First-principles data

| crystal | space group | functional | result |
|---|---|---|---|
| Rb2K2BeP2 | R-3m | HSE | unit cell volume (hexagonal axes) 723.2 Å³; number of formula units Z 3 |
| RbAuSeTe2 | C2/c | HSE | cell volume V 740.6 Å³; number of formula units Z 4 |
| Nb4Si3 | I4/mcm | r²SCAN | unit cell volume 487.5 Å³; number of atoms in the cell 28 |
| Cu1 La1 S3 Sr1 | #62 | r²SCAN | cell volume V 537.6 Å³; number of atoms in the cell 24 |
| Al1 F4 K1 | #119 | revPBE | volume of the unit cell 224.4 Å³; number of atoms in the cell 12 |
| Ca1 Mg1 O4 | #14 | MACE-MPA-0+D3(BJ) (machine-learned potential) | volume of the conventional unit cell 135.5 Å³; number of formula units Z 2 |
| Ga1 P1 | - | GGA-PBEsol | unit cell volume (8 atoms) 160.6 Å³; volume per atom 20.07 Å³ |
| Ge5 S1 Se5 Te4 | #156 | rev-vdW-DF2 | unit cell volume 362.4 Å³; number of formula units Z 1 |
| Cd2 Se3 Zn1 | #44 | r²SCAN | cell volume 319.7 Å³; number of formula units Z 2; volume per atom 26.64 Å³ |
| Be2 Ru1 Ti1 | #225 | GGA-PBE | unit-cell volume 183.2 Å³; number of atoms in the cell 16 |
| Au1 Ga2 La1 | #12 | PET-OMat-S (machine-learned potential) | volume of the conventional unit cell (Z = 2) 178.9 Å³ |
| Mg1 Pb2 Sn1 Te4 | #10 | PET-OMAD-S (machine-learned potential) | cell volume V (8 atoms) 247.3 Å³ |